PET-OMat-S (machine-learned potential) run on trigonal RhCo (P-3m1, No. 164) finished: unit cell volume (Z = 3) = 76.20 Å³
r²SCAN run on monoclinic ZrSSe (C2, No. 5) finished: unit cell volume = 605.2 Å³, number of formula units Z = 8
PBEsol run on cubic SrSnCl₆ (Fm-3m, No. 225) finished: unit cell volume (Z = 4) = 1181 Å³
r²SCAN+rVV10 run on orthorhombic SrS₃ (Aea2, No. 41) finished: unit cell volume = 393.0 Å³, number of formula units Z = 4
vdW-DF run on rhombohedral Na₂HfI₆ (R-3, No. 148) finished: unit cell volume (hexagonal axes, Z = 3) = 1131 Å³
r²SCAN+rVV10 run on monoclinic C₈H₁₄O₁₂Sr₂ (P2₁/c, No. 14) finished: unit cell volume (Z = 2) = 673.2 Å³
r²SCAN+D3(BJ)-ATM run on Cu (Fm-3m) finished: unit cell volume = 45.24 Å³, number of atoms in the cell = 4
LDA run on monoclinic C₁₆H₆Cl₂N₄ (P2₁/c, No. 14) finished: unit cell volume = 574.0 Å³, number of formula units Z = 2, volume per atom = 10.25 Å³
MACE-MPA-0 (machine-learned potential) run on hexagonal Zr₄B₂TeSe (P-6m2, No. 187) finished: unit cell volume = 147.0 Å³, number of formula units Z = 1, volume per atom = 18.37 Å³
r²SCAN+rVV10 run on Tl(IO3)(SeO4) (P-1) finished: unit cell volume (20 atoms) = 318.0 Å³
PET-OMat-S (machine-learned potential) run on monoclinic HfTaSiGe (P2₁/m, No. 11) finished: unit cell volume (8 atoms) = 135.6 Å³
r²SCAN run on rhombohedral CaSc₂Ni₉ (R-3m, No. 166) finished: unit cell volume (hexagonal axes) = 478.1 Å³, number of atoms in the cell = 36
MACE-MPA-0 (machine-learned potential) run on tetragonal CaGaN (P4/nmm, No. 129) finished: unit cell volume (Z = 2) = 96.33 Å³
PBE+D3(BJ) run on rhombohedral Sr₂NI (R-3m, No. 166) finished: unit cell volume (hexagonal axes, Z = 3) = 318.6 Å³, volume per atom = 26.55 Å³
PET-OMat-S (machine-learned potential) run on rhombohedral LaScAl₂N₄ (R-3m, No. 166) finished: unit cell volume (hexagonal axes, 24 atoms) = 273.9 Å³
SevenNet-0 (machine-learned potential) run on orthorhombic IrNiSi₂ (Pmc2₁, No. 26) finished: unit cell volume (Z = 2) = 106.8 Å³
r²SCAN run on monoclinic CaZrP₂O₈ (C2/m, No. 12) finished: unit cell volume (24 atoms) = 315.8 Å³
PBEsol+D3 run on trigonal BaMgO₂ (P3₁21, No. 152) finished: unit cell volume = 200.4 Å³, number of formula units Z = 3
rev-vdW-DF2 run on 3R-WSe₂ (R3m, No. 160) finished: unit cell volume (hexagonal axes) = 185.5 Å³, number of atoms in the cell = 9, volume per atom = 20.61 Å³
vdW-DF2 run on orthorhombic MoAg (Cmmm, No. 65) (remark: doubtful: it relaxed to a cell whose proportions differ from the given one's by over 8%) finished: unit cell volume (4 atoms) = 72.42 Å³
AM05 run on orthorhombic ordered Hf₀.₅Ti₀.₅C (Pmmn, No. 59) finished: unit cell volume (8 atoms) = 88.89 Å³
r²SCAN+rVV10 run on monoclinic BiScTe₃ (C2/m, No. 12) finished: unit cell volume (20 atoms) = 658.4 Å³
r²SCAN run on trigonal RhPd₂ (P-3m1, No. 164) finished: unit cell volume = 522.7 Å³, number of formula units Z = 12, volume per atom = 14.52 Å³
r²SCAN run on monoclinic Al₂InGa₃P₆ (Cm, No. 8) finished: unit cell volume (24 atoms) = 515.2 Å³, volume per atom = 21.46 Å³
r²SCAN run on monoclinic Cd₂Mn₃O₈ (C2/m, No. 12) finished: unit cell volume (26 atoms) = 291.5 Å³
r²SCAN+D3(BJ) run on wurtzite MgO (P6₃mc, No. 186) finished: unit cell volume (4 atoms) = 46.72 Å³
PBEsol run on Au2In3Ag (R3m) finished: unit cell volume (hexagonal axes, 18 atoms) = 401.8 Å³, volume per atom = 22.32 Å³
PBE+D3(BJ) run on AsSb3STe5 (R3m) finished: unit cell volume (hexagonal axes, 30 atoms) = 865.1 Å³, volume per atom = 28.84 Å³
r²SCAN run on tetragonal Co₅Ru₁₁ (P4/mmm, No. 123) finished: unit cell volume (Z = 1) = 202.7 Å³
PET-MAD-S 1.6 (machine-learned potential) run on rhombohedral Hf₃N₂ (R3m, No. 160) finished: unit cell volume (hexagonal axes, 15 atoms) = 207.2 Å³, volume per atom = 13.81 Å³
PET-OMAD-S (machine-learned potential) run on tetragonal ordered In₂CS₀.₅Se₀.₅ (I-4, No. 82) finished: unit cell volume = 338.5 Å³, number of atoms in the cell = 16
MACE-MPA-0 (machine-learned potential) run on monoclinic La₂Ni₂Au₃ (C2/m, No. 12) finished: unit cell volume (Z = 2) = 286.7 Å³, volume per atom = 20.48 Å³